Simulation summary

DFT (r2SCAN) run on monoclinic InAuSr3 (C2/m) finished: energy above the convex hull = 73 meV/atom, cohesive energy of the solid = 2.77 eV atom⁻¹, calculated density = 5.19 g cm⁻³, formation enthalpy with spin-orbit coupling = -0.531 eV atom⁻¹
HSE06+D3 run on C4H8CuN2O4 (P21/c) finished: minimum first-shell coordination distance d_min of N = 1.018 Å, d_max from N to its first coordination shell = 1.021 Å
HSE06 + spin-orbit coupling run on Zn3WN4 (Pmn21), electrons finished: maximum PF/τ at 300 K = 17 ×10¹⁰ W/(m K² s), maximum PF/τ at 600 K = 33 ×10¹⁰ W/(m K² s), maximum PF/τ at 900 K = 38 ×10¹⁰ W/(m K² s)
DFT (r2SCAN) run on Hg2P3Cl (C2/c) finished: root mean square displacement (RMSD) of Cl along the crystallographic a axis at 298 K = 0.122 Å, root-mean-square displacement of chlorine atoms along b at 298 K = 0.117 Å, rms displacement of Cl along c at 298 K = 0.189 Å